Simulation summary

ferroelectric LiTaO3 [R3c] | vdW-DF2 | cell volume (hexagonal axes, 30 atoms): 338.3 Å³
orthorhombic ScAgSnS4 [Imma] | SOGGA11 | cell volume V: 656.7 Å³ | number of atoms in the cell: 28 | volume per atom: 23.45 Å³
triclinic FeIn2SnO6 [P1] | r2SCAN+U | unit cell volume: 122.1 Å³ | number of atoms in the cell: 10
orthorhombic SrCaNi2Zn [Imm2] | PET-OMat-S (machine-learned potential) | unit-cell volume: 206.3 Å³ | number of formula units Z: 2 | volume per atom: 20.63 Å³
orthorhombic thorium digermanide [Cmmm] | SevenNet-l3i5 (machine-learned potential) | unit-cell volume (Z = 4): 284.0 Å³
monoclinic Fe4PtCo3 [C2/m] | GGA-PBEsol | volume of the conventional unit cell (Z = 2): 183.8 Å³
WMo3Se8 [Pmm2] | GFN1-xTB (tight binding) (remark: doubtful: it relaxed to a cell whose proportions differ from the given one's by over 8%) | cell volume V: 236.9 Å³ | number of atoms in the cell: 12
tetragonal TiAlCu2 [P4/nmm] | HSE06 hybrid DFT | unit cell volume: 110.6 Å³ | number of formula units Z: 2 | volume per atom: 13.82 Å³
orthorhombic ScAgZrS4 [Imma] | PET-OMat-S (machine-learned potential) | unit-cell volume: 625.0 Å³ | number of atoms in the cell: 28 | volume per atom: 22.32 Å³
rhombohedral GaScO3 [R-3] | GGA-PBEsol | volume of the conventional unit cell (hexagonal axes, 30 atoms): 319.3 Å³ | volume per atom: 10.64 Å³
monoclinic LiNi4O5 [C2/m] | r2SCAN meta-GGA | volume of the unit cell (40 atoms): 350.0 Å³ | volume per atom: 8.750 Å³
trigonal NaInSe2 [P-3m1] | GGA-PBEsol | volume of the unit cell: 95.55 Å³ | number of formula units Z: 1 | volume per atom: 23.89 Å³